First-principles data

Ta2NbC3 in Immm was studied in DFT (PBEsol), where its conventional cell volume equals 131.6 Å³ and its number of formula units Z equals 2.
Mg2Rh2Si in P4/mbm was studied in DFT (PBEsol), where its conventional cell volume equals 158.1 Å³ and its number of formula units Z equals 2.
NaLiCa2SbP in Pm was studied in HSE06 hybrid DFT, where its unit cell volume equals 333.9 Å³, its number of formula units Z equals 2 and its volume per atom equals 27.82 Å³.
Within HSE06+D3, thiospinel CuRh2S4 is found to have a unit cell volume of 906.1 Å³, a number of atoms in the cell of 56 and a volume per atom of 16.18 Å³.
NHS2F6 in P1 was studied in rev-vdW-DF2, where its volume of the unit cell (Z = 1) equals 148.0 Å³.
LuMgNO in P4/mmm was studied in DFT (PBEsol), where its unit-cell volume equals 47.01 Å³ and its number of formula units Z equals 1.
Zr2PtPdGa2 in P-6m2 was studied in mBEEF, where its volume of the unit cell equals 101.5 Å³, its number of formula units Z equals 1 and its volume per atom equals 16.92 Å³.
Re2Mo2S7Se in P3m1 was studied in PBE+D3(BJ), where its unit-cell volume equals 206.6 Å³ and its number of atoms in the cell equals 12.